First-principles data

## ZnTa2C (P63/mmc)
r2SCAN results
σ_abs/V for a small spherical nanoparticle in water at λ = 400–700 nm: 14 μm²/μm³
σ_abs/V for a small spherical nanoparticle in water at λ = 700–1350 nm: 4.7 μm²/μm³

## Hf2As (Pnma)
r2SCAN results
σ_abs/V for a small spherical nanoparticle in water at λ = 400–700 nm: 14 μm²/μm³
σ_abs/V for a small spherical nanoparticle in water at λ = 700–1350 nm: 4.8 μm²/μm³

## LaPt2Al9 (I41/amd)
r2SCAN results
σ_abs/V for a small spherical nanoparticle in water at λ = 400–700 nm: 11 μm²/μm³
σ_abs/V for a small spherical nanoparticle in water at λ = 700–1350 nm: 3.2 μm²/μm³

## LaCu2Si (R-3m)
r2SCAN results
σ_abs/V for a small spherical nanoparticle in water at λ = 400–700 nm: 22 μm²/μm³
σ_abs/V for a small spherical nanoparticle in water at λ = 700–1350 nm: 7.0 μm²/μm³

## Zr8Ta (I4/mmm)
r2SCAN results
σ_abs/V for a small spherical nanoparticle in water at λ = 400–700 nm: 16 μm²/μm³
σ_abs/V for a small spherical nanoparticle in water at λ = 700–1350 nm: 4.8 μm²/μm³

## ZnCu2PtTi (P21/m)
r2SCAN results
σ_abs/V for a small spherical nanoparticle in water at λ = 400–700 nm: 12 μm²/μm³
σ_abs/V for a small spherical nanoparticle in water at λ = 700–1350 nm: 4.0 μm²/μm³

## Pt4La2P3 (I-4m2)
r2SCAN results
σ_abs/V for a small spherical nanoparticle in water at λ = 400–700 nm: 13 μm²/μm³
σ_abs/V for a small spherical nanoparticle in water at λ = 700–1350 nm: 4.8 μm²/μm³

## Ga4La5 (C2/m)
r2SCAN results
σ_abs/V for a small spherical nanoparticle in water at λ = 400–700 nm: 19 μm²/μm³
σ_abs/V for a small spherical nanoparticle in water at λ = 700–1350 nm: 5.2 μm²/μm³

## Pt2SbTe (R3m)
r2SCAN+rVV10 results
σ_abs/V for a small spherical nanoparticle in water at λ = 400–700 nm: 17 μm²/μm³
σ_abs/V for a small spherical nanoparticle in water at λ = 700–1350 nm: 3.8 μm²/μm³

## HfTi3Mn2 (P4/mmm)
r2SCAN results
σ_abs/V for a small spherical nanoparticle in water at λ = 400–700 nm: 15 μm²/μm³
σ_abs/V for a small spherical nanoparticle in water at λ = 700–1350 nm: 6.3 μm²/μm³

## InPtGe (R-3m)
r2SCAN results
σ_abs/V for a small spherical nanoparticle in water at λ = 400–700 nm: 17 μm²/μm³
σ_abs/V for a small spherical nanoparticle in water at λ = 700–1350 nm: 4.9 μm²/μm³

## Al5RhHf (P4/mmm)
r2SCAN results
σ_abs/V for a small spherical nanoparticle in water at λ = 400–700 nm: 14 μm²/μm³
σ_abs/V for a small spherical nanoparticle in water at λ = 700–1350 nm: 6.5 μm²/μm³

## MoHf6Sb2 (P-62m)
r2SCAN results
σ_abs/V for a small spherical nanoparticle in water at λ = 400–700 nm: 14 μm²/μm³
σ_abs/V for a small spherical nanoparticle in water at λ = 700–1350 nm: 4.7 μm²/μm³

## BaCoSi2 (R-3m)
r2SCAN results
σ_abs/V for a small spherical nanoparticle in water at λ = 400–700 nm: 21 μm²/μm³
σ_abs/V for a small spherical nanoparticle in water at λ = 700–1350 nm: 8.6 μm²/μm³

## RhZrSi (Pnma)
r2SCAN results
σ_abs/V for a small spherical nanoparticle in water at λ = 400–700 nm: 13 μm²/μm³
σ_abs/V for a small spherical nanoparticle in water at λ = 700–1350 nm: 4.1 μm²/μm³

## Al3Ni2Ca (Cmcm)
r2SCAN results
σ_abs/V for a small spherical nanoparticle in water at λ = 400–700 nm: 17 μm²/μm³
σ_abs/V for a small spherical nanoparticle in water at λ = 700–1350 nm: 7.6 μm²/μm³

## InPtYb (P-62m)
r2SCAN results
σ_abs/V for a small spherical nanoparticle in water at λ = 400–700 nm: 22 μm²/μm³
σ_abs/V for a small spherical nanoparticle in water at λ = 700–1350 nm: 5.5 μm²/μm³

## BiSn (P4/nmm)
r2SCAN+rVV10 results
σ_abs/V for a small spherical nanoparticle in water at λ = 400–700 nm: 8.5 μm²/μm³
σ_abs/V for a small spherical nanoparticle in water at λ = 700–1350 nm: 3.4 μm²/μm³

## RhTbSb (Pnma)
r2SCAN results
σ_abs/V for a small spherical nanoparticle in water at λ = 400–700 nm: 14 μm²/μm³
σ_abs/V for a small spherical nanoparticle in water at λ = 700–1350 nm: 8.1 μm²/μm³

## Y3IrGa3 (C2/m)
r2SCAN results
σ_abs/V for a small spherical nanoparticle in water at λ = 400–700 nm: 18 μm²/μm³
σ_abs/V for a small spherical nanoparticle in water at λ = 700–1350 nm: 6.2 μm²/μm³

## Ga3YCa (Cmcm)
r2SCAN results
σ_abs/V for a small spherical nanoparticle in water at λ = 400–700 nm: 18 μm²/μm³
σ_abs/V for a small spherical nanoparticle in water at λ = 700–1350 nm: 6.4 μm²/μm³

## InCoFe2N (P4/mmm)
r2SCAN results
σ_abs/V for a small spherical nanoparticle in water at λ = 400–700 nm: 13 μm²/μm³
σ_abs/V for a small spherical nanoparticle in water at λ = 700–1350 nm: 6.0 μm²/μm³

## InTiRu2 (P4/mmm)
r2SCAN results
σ_abs/V for a small spherical nanoparticle in water at λ = 400–700 nm: 8.2 μm²/μm³
σ_abs/V for a small spherical nanoparticle in water at λ = 700–1350 nm: 5.2 μm²/μm³

## InPt2Sr5 (I4/mcm)
r2SCAN results
σ_abs/V for a small spherical nanoparticle in water at λ = 400–700 nm: 31 μm²/μm³
σ_abs/V for a small spherical nanoparticle in water at λ = 700–1350 nm: 7.1 μm²/μm³

## GaAgCa (C2/m)
r2SCAN results
σ_abs/V for a small spherical nanoparticle in water at λ = 400–700 nm: 22 μm²/μm³
σ_abs/V for a small spherical nanoparticle in water at λ = 700–1350 nm: 5.1 μm²/μm³

## Cu3Sb (P63/mmc)
r2SCAN results
σ_abs/V for a small spherical nanoparticle in water at λ = 400–700 nm: 16 μm²/μm³
σ_abs/V for a small spherical nanoparticle in water at λ = 700–1350 nm: 3.1 μm²/μm³

## UCuAsN (P4/nmm)
r2SCAN results
σ_abs/V for a small spherical nanoparticle in water at λ = 400–700 nm: 17 μm²/μm³
σ_abs/V for a small spherical nanoparticle in water at λ = 700–1350 nm: 3.8 μm²/μm³

## AuSc2Se (Cmcm)
r2SCAN results
σ_abs/V for a small spherical nanoparticle in water at λ = 400–700 nm: 23 μm²/μm³
σ_abs/V for a small spherical nanoparticle in water at λ = 700–1350 nm: 9.3 μm²/μm³

## Sc8C3NSe3 (R-3m)
r2SCAN results
σ_abs/V for a small spherical nanoparticle in water at λ = 400–700 nm: 12 μm²/μm³
σ_abs/V for a small spherical nanoparticle in water at λ = 700–1350 nm: 6.5 μm²/μm³

## Rh9Nb2Ti (P4/mmm)
r2SCAN results
σ_abs/V for a small spherical nanoparticle in water at λ = 400–700 nm: 5.8 μm²/μm³
σ_abs/V for a small spherical nanoparticle in water at λ = 700–1350 nm: 2.7 μm²/μm³

## Cu2SmLiP2 (P-3m1)
r2SCAN results
σ_abs/V for a small spherical nanoparticle in water at λ = 400–700 nm: 12 μm²/μm³
σ_abs/V for a small spherical nanoparticle in water at λ = 700–1350 nm: 4.1 μm²/μm³

## TiTaNi (Fmmm)
r2SCAN results
σ_abs/V for a small spherical nanoparticle in water at λ = 400–700 nm: 13 μm²/μm³
σ_abs/V for a small spherical nanoparticle in water at λ = 700–1350 nm: 3.7 μm²/μm³